Sc3Ag2Ga3 (space group Cmcm); r²SCAN; interband ε_2 at 0.5 eV: 85; interband ε_2 at 0.75 eV: 50; interband ε_2 at 1 eV: 29; interband ε_2 at 1.25 eV: 25; interband ε_2 at 1.5 eV: 21; interband ε_2 at 2 eV: 14
Na3Li3Fe2F12 (space group Ia-3d); r²SCAN+U; root-mean-square displacement of Na along one axis at 0 K: 0.070 Å; root-mean-square displacement of Li along one axis at 0 K: 0.080 Å; root-mean-square displacement of Fe along one axis at 0 K: 0.043 Å; root-mean-square displacement of F along one axis at 0 K: 0.066 Å
In2NpI4Br2 (space group C2/m); r²SCAN+U; average volume per atom: 43.3 Å^3/atom
C17H14N4OS (space group P-1); r²SCAN+rVV10 shifted to the HSE06 gap; long-wavelength limit of the optical refractive index n_∞: 1.89; electronic part of the relative permittivity (ε_el): 3.58; refractive index at 589 nm: 1.98; long-wavelength refractive-index anisotropy: 0.430; birefringence at a wavelength of 589 nm: 0.566; Abbe number V_d: 12
Ir2CuSi (space group Fm-3m); r²SCAN; 450 nm reflectance: 51 %; 550 nm reflectance: 50 %; 633 nm reflectance: 51 %; 650 nm reflectance: 52 %
triiodoborane (space group P63/m), at a pressure of 6 GPa; rev-vdW-DF2; calculated lowest direct bandgap: 1.859 eV
Sn(110) (I41/amd)/MgI2(0001) (P-3m1) interface; r²SCAN+rVV10 (remark: this method failed a lab check: work of separation); W_sep: 0.208 J/m2
Ti5In2Sb (space group I4/mmm); r²SCAN; bulk modulus B_0: 117 GPa
Rb6TaNbSe6Te2 (space group Cm); PBEsol; average volume per atom: 36.5 Å^3/atom
TmCuGe (space group P63/mmc), isolated P solute atom; r²SCAN (remark: it replaces Ge); enthalpy of solution at saturation: 0.59 eV; volume change of the host lattice: -5.5 Å³ per solute atom
Ni2CoV3(PO4)6 (space group P1); r²SCAN+U; electron effective mass m*: 32.00 m₀
orthorhombic germanium disulphide; r²SCAN+rVV10 and r²SCAN; highest longitudinal piezoelectric constant e: 0.09 C/m²; maximum longitudinal piezoelectric coefficient d_33*: 3.2 pC/N; highest piezoelectric d constant for shear deformation: 8.7 pC/N; magnitude of the piezoelectric charge constant under hydrostatic pressure: 2.4 pC/N; maximum longitudinal g coefficient: 51.8 mV m/N; max. thickness-mode k²: 0.4 %
α-NaFeO2-type KCeS2; r²SCAN+rVV10; centre of gravity of the occupied S 3p states with respect to the top of the valence band: -3.06 eV
Ba4PdBi2Sb2 (space group C2/m); r²SCAN shifted to the HSE06 gap+SOC; calculated absorption threshold measured from the band-gap energy: 0.40 eV; direct-transition absorption onset at α = 10 × 10⁴ cm⁻¹: 1.11 eV; absorption coefficient at 589 nm from direct transitions: 33 per μm; limiting efficiency of a 0.5-micrometre-thick solar cell based on the direct absorption spectrum: 5.0 %
amorphous Si37B34P29 oxide; r²SCAN+rVV10 (remark: a learned potential made the glass); vibrational specific heat (harmonic, T = 100 K): 0.277 kJ/(kg K); vibrational specific heat (harmonic, T = 150 K): 0.426 kJ/(kg K); vibrational specific heat (harmonic, T = 200 K): 0.556 kJ/(kg K); vibrational specific heat (harmonic, T = 250 K): 0.667 kJ/(kg K); vibrational specific heat (harmonic, T = 300 K): 0.763 kJ/(kg K); vibrational specific heat (harmonic, T = 400 K): 0.914 kJ/(kg K)
Rb2Pb3Te5 (space group C2/m), on the lattice of Rb2Ge3Te5; HSE06; calculated lowest direct bandgap: 0.444 eV
AuAsOS (space group P21), Se replacing As (Se_As), site at 0.45 0.39 0.7, multiplicity 2, Wyckoff letter a; r²SCAN with HSE06 band edges; (1-/0) thermodynamic transition level above the valence band edge: 1.52 eV; (1-/0) thermodynamic transition level below the conduction band edge: 1.35 eV
Sc4InBiO (space group Cmcm); r²SCAN; Bi quadrupolar coupling magnitude: 47.0 MHz; highest zero-field quadrupole resonance frequency of the Bi nuclei: 7.81 MHz; electric field gradient V_zz at O: 2.99 ×10²¹ V/m²; asymmetry parameter of the electric field gradient at O: 0.00; O quadrupolar coupling magnitude: 1.85 MHz; highest zero-field quadrupole resonance frequency of the O nuclei: 0.556 MHz
Na2Y2PaS6 (space group C2/m); r²SCAN+rVV10; effective hole mass along a direction 12° from the a axis: 22 m₀; m*_h,b: 44 m₀
WS2(0001) (P63/mmc) deposited on InP(110) (F-43m), coincidence cell 3; r²SCAN+rVV10 with HSE06 band edges; barrier height for holes going from WS2 to InP: 0.0910 eV; barrier height for electrons going from InP to WS2: 0.213 eV
Hf3Zr2CN4 (space group C2/m), Pb replacing Zr (Pb_Zr), 1/6 substitution; HSE06; ΔE_sub: 7.49 eV
full-Heusler Ni2HfSn(110) surface (space group Fm-3m), terminated by Ni2HfSn over Ni2HfSn; r²SCAN; surface energy per unit area: 1.61 J/m2
SrP3 (space group C2/m), at 3 GPa; LDA; calculated band gap: 0.00 eV
Ag2TcBr6 (space group P-31m); r²SCAN; total magnetic moment per atom: 0.00 μ_B/atom